crystal  symmetry  functional  result
L10 NiPt  P4/mmm  PET-OMat-S (machine-learned potential)  unit cell volume 26.63 Å³; number of atoms in the cell 2; volume per atom 13.32 Å³
Sn2CaSrO6  No. 123  AM05  unit cell volume 134.9 Å³; number of formula units Z 1
MoNi4Rh  F-43m  DFT-r2SCAN  unit cell volume (Z = 4) 280.6 Å³; volume per atom 11.69 Å³
hexagonal CdSe  -  PET-MAD-S 1.6 (machine-learned potential)  unit cell volume (Z = 2) 115.4 Å³
ScTlTe2  No. 123  DFT-PBE  unit cell volume 113.2 Å³; number of atoms in the cell 4
HfS3  P21/m  DFT (LDA)  unit cell volume 150.8 Å³; number of formula units Z 2
AgNiLaSi2  No. 129  PET-OMat-S (machine-learned potential)  unit cell volume 178.8 Å³; number of formula units Z 2; volume per atom 17.88 Å³
V2Ti2HfN5  No. 139  DFT-r2SCAN  unit cell volume (Z = 2) 193.9 Å³
PtFeSn2O6  Cmmm  PBE+U  unit cell volume (20 atoms) 253.6 Å³; volume per atom 12.68 Å³
U2MnO2Te2  No. 115  r²SCAN+rVV10  unit cell volume 154.7 Å³; number of atoms in the cell 7
Al3Cu3Rh2  No. 189  revTPSS  unit cell volume 107.6 Å³; number of atoms in the cell 8
Sr2Ba7  No. 162  DFT-r2SCAN  unit cell volume 594.5 Å³; number of atoms in the cell 9; volume per atom 66.06 Å³
TiCo3Pd5  Imm2  EAM (force field)  unit cell volume 252.1 Å³; number of atoms in the cell 18
OsNb2  No. 164  SevenNet-l3i5 (machine-learned potential)  unit cell volume 101.5 Å³; number of atoms in the cell 6; volume per atom 16.91 Å³
Nb3W4Ta  No. 65  DFT-PBEsol  unit cell volume 263.7 Å³; number of formula units Z 2
AlGa2As3  No. 44  PET-OMAD-S (machine-learned potential)  unit cell volume (12 atoms) 273.6 Å³
MnCoAl4  F222  DFT-r2SCAN  unit cell volume 307.9 Å³; number of atoms in the cell 24
AlTaO4  F-43m  DFT-r2SCAN  unit cell volume 566.1 Å³; number of formula units Z 4
Al2Mg3P4  No. 15  DFT-r2SCAN  unit cell volume (36 atoms) 713.1 Å³
La2MgAg4In3  P-4m2  DFT-r2SCAN  unit cell volume (Z = 1) 244.1 Å³
Ni9CoSn2  No. 123  MACE-MPA-0 (machine-learned potential)  unit cell volume 146.8 Å³; number of formula units Z 1
InTeCl  Pmn21  HSE06+D3  unit cell volume (6 atoms) 196.3 Å³
FeNi3Pt  P-1  DFT-r2SCAN  unit cell volume 119.0 Å³; number of formula units Z 2; volume per atom 11.90 Å³
Sn3Si2  No. 141  DFT-PBEsol  unit cell volume 564.8 Å³; number of formula units Z 4; volume per atom 28.24 Å³
AlGa3As4  No. 156  DFT-HSE06  unit cell volume (8 atoms) 183.5 Å³
Ag5Sb3  No. 65  DFT-r2SCAN  unit cell volume (16 atoms) 336.8 Å³; volume per atom 21.05 Å³
A15 CoV3  -  DFT-r2SCAN  unit cell volume 98.32 Å³; number of atoms in the cell 8; volume per atom 12.29 Å³
GaInPAs  No. 25  DFT-r2SCAN  unit cell volume 290.1 Å³; number of formula units Z 3; volume per atom 24.17 Å³
V2ZrB2  No. 139  PET-OMat-S (machine-learned potential)  unit cell volume (10 atoms) 117.1 Å³
Nb3Mo3PtAl  Pmm2  PET-OMat-S (machine-learned potential)  unit cell volume 132.5 Å³; number of formula units Z 1
Ga4PAs2Sb  Amm2  SevenNet-l3i5+D3(BJ) (machine-learned potential)  unit cell volume 374.5 Å³; number of atoms in the cell 16
Cd2SnTe3  No. 139  PET-OMAD-S (machine-learned potential)  unit cell volume (Z = 2) 337.7 Å³